{"compound": "BiGa2O6As", "space_group": "C2/c", "system": "electrons in the conduction band", "method": "r2SCAN + SOC", "absolute Seebeck coefficient S(T = 600 K) at doping level N = 1e+18 cm⁻³ [uV/K]": -523, "absolute Seebeck coefficient S(T = 600 K) at doping level N = 1e+19 cm⁻³ [uV/K]": -327, "absolute Seebeck coefficient S(T = 600 K) at doping level N = 1e+20 cm⁻³ [uV/K]": -147, "absolute Seebeck coefficient S(T = 600 K) at doping level N = 1e+21 cm⁻³ [uV/K]": -36}
{"compound": "silver copper scandium selenide AgCuSc2Se4", "space_group": "I-42m", "method": "HSE", "E_form [eV per atom]": -1.18}
{"compound": "bismuth indium sulfide Bi3InS6", "space_group": "R3m", "system": "+4.5% biaxial strain parallel to (0001), zero out-of-plane strain", "method": "HSE06+D3(BJ)", "computed lowest direct bandgap [eV]": 1.238, "energy relative to the unstrained structure [meV atom⁻¹]": 39.55, "mean in-plane stress σ∥ (positive = tensile) [GPa]": 5.382}
{"compound": "hafnium titanium nickel silicide HfTiNi2Si2", "space_group": "Amm2", "method": "r²SCAN", "E_form [eV per atom]": -0.32}